Calculated properties

DFT (PBE) predicts that lanthanum fluoride in Pm3̄m has a unit cell volume of 102.8 Å³, a number of formula units Z of 1 and a volume per atom of 25.70 Å³. DFT (PBEsol) predicts that β-mercury sulfide has a volume of the unit cell (Z = 4) of 204.2 Å³. HSE06 hybrid DFT predicts that Cs1 Na1 Sb2 Zn2 in P3̄m1 has a volume of the unit cell (6 atoms) of 187.2 Å³. HISS predicts that As2 Ge1 Pb1 in I4̄2d has a cell volume (Z = 4) of 419.1 Å³. r2SCAN+rVV10 predicts that Na3 Sb1 Te4 in I4̄3m has a unit cell volume of 508.6 Å³, a number of atoms in the cell of 16 and a volume per atom of 31.79 Å³. r2SCAN+rVV10 gives Cs1 Na1 Se2 in Pmc2₁ a conventional cell volume of 247.4 Å³, a number of formula units Z of 2 and a volume per atom of 30.93 Å³. Stillinger-Weber (force field) predicts that 9R-ZnS in R3m has a volume of the unit cell (hexagonal axes) of 355.5 Å³ and a number of atoms in the cell of 18. PBE+D3 predicts that As1 Ga1 In1 P1 in P3m1 has a cell volume of 99.18 Å³ and a number of formula units Z of 1. rMS-RPBEl predicts that O4 Pt1 Sr2 in Cmmm has a volume of the unit cell of 243.2 Å³, a number of formula units Z of 2 and a volume per atom of 17.37 Å³. MACE-MPA-0 (machine-learned potential) gives L12 NbIr₃ a volume of the unit cell (Z = 1) of 60.81 Å³. r2SCAN+U predicts that K3Co2PaO6 in C2/m has a volume of the conventional unit cell of 338.6 Å³ and a number of formula units Z of 2. r2SCAN meta-GGA gives C1 Sc1 Sn1 Zr2 in P4/mmm a unit cell volume (5 atoms) of 93.85 Å³ and a volume per atom of 18.77 Å³.